r2SCAN meta-GGA gives CaIrO6Pu in No. 163 a ΔE_hull of 85 meV atom⁻¹, an E_coh per atom of 5.51 eV/atom, a ρ_calc of 7.66 g/cm3 and an energy of formation including the spin-orbit interaction of -2.281 eV/atom. HSE06 hybrid DFT gives NiO8P2Te in No. 11 a largest sphere-integrated Ni moment magnitude of 1.73 Bohr magnetons. r2SCAN+rVV10 with HSE06 band edges predicts that Pm-3n Nb3Pt(111) on P3121 BiPO4(0001) (remark: this method failed a lab check: a barrier's change between two metals on one substrate) has a hole injection barrier of 3.75 eV. r2SCANh gives AcBaGaO6Ti in No. 216 a theoretical bandgap energy of 4.44 eV. r2SCAN meta-GGA predicts that the (110) surface of IrO4Sr2 in No. 139 has a vacuum work function of 4.37 eV. r2SCAN with spin–orbit coupling gives free carriers (electrons) in monazite-type CaO4Se a Seebeck coefficient α for a doping density of 1e+18/cm³ at 300 K of -418 μV/K, a Seebeck coefficient α for a doping density of 1e+19/cm³ at 300 K of -226 μV/K and a Seebeck coefficient α for a doping density of 1e+20/cm³ at 300 K of -77 μV/K. r2SCAN with HSE06 band edges gives crystalline Mo3WC4 on amorphous HfO2 (remark: a learned potential made the glass; doubtful) a hole injection barrier of 3.803 eV. r2SCAN meta-GGA gives Li2ThGeSe4 in P2/m a mean Bader atomic volume of lithium of 4.2 Å^3, a mean Bader atomic volume of thorium of 21.7 Å^3, a mean Bader atomic volume of germanium of 18.5 Å^3 and a mean Bader atomic volume of selenium of 35.3 Å^3. r2SCAN meta-GGA predicts that AuGe4Pt3Sr2 in No. 115 has a Pt–Ge nearest-neighbor distance of 2.51 Å, an Au–Ge nearest-neighbor distance of 2.60 Å and a Sr–Ge nearest-neighbor distance of 3.33 Å. r2SCAN meta-GGA predicts that BaPd2Sn2 in No. 12 has a real part ε1 of the complex permittivity for 633 nm light of -6.3 and an imaginary permittivity ε″ at 633 nm of 14. HSE06 hybrid DFT gives Cl6UV in No. 12 a theoretical bandgap energy of 2.33 eV. r2SCAN meta-GGA predicts that Ge2SbTi6 in No. 189 has an interband contribution to ε2 at 3 eV of 16 and an interband contribution to ε2 at 5 eV of 12.